Q: What does r2SCAN+rVV10 give for In5Te [Cm]?
A: The unit cell volume (Z = 2) is 340.1 Å³.

Q: What does r2SCAN+D3(BJ) give for WPtS4 (tungsten platinum sulfide) [#187]?
A: The unit cell volume is 112.0 Å³ and the number of atoms in the cell is 6.

Q: What does LDA give for 4H-Ge [P63/mmc]?
A: The unit cell volume (8 atoms) is 174.4 Å³.

Q: What does PBE give for B2 PdCu [Pm-3m]?
A: The unit cell volume (Z = 1) is 27.40 Å³.

Q: What does r2SCAN+U+rVV10 give for CuZn2V2O8 (copper zinc vanadium oxide) [#2]?
A: The unit cell volume (Z = 1) is 155.0 Å³.

Q: What does r2SCAN give for intermetallic Pd3CuIn [#15]?
A: The unit cell volume (20 atoms) is 304.2 Å³.

Q: What does r2SCAN give for intermetallic CeRhZn [#62]?
A: The unit cell volume is 232.8 Å³, the number of formula units Z is 4 and the volume per atom is 19.40 Å³.

Q: What does HSE12 give for intermetallic AuAg4 [#71]?
A: The unit cell volume (Z = 2) is 176.5 Å³.

Task: estimate the rMS-RPBEl result for Y2NiMg [P4/mmm].
Answer: unit cell volume 95.74 Å³, number of atoms in the cell 4 and volume per atom 23.94 Å³

Q: What does r2SCAN give for BaZrTe3 (barium zirconium telluride) [#62]?
A: The unit cell volume is 687.4 Å³, the number of atoms in the cell is 20 and the volume per atom is 34.37 Å³.

Task: estimate the r2SCAN result for LaNbN3 (lanthanum niobium nitride) [#167].
Answer: unit cell volume (hexagonal axes, 30 atoms) 405.0 Å³

Q: What does r2SCAN give for LiBeN (lithium beryllium nitride) [#119]?
A: The unit cell volume is 96.24 Å³ and the number of atoms in the cell is 12.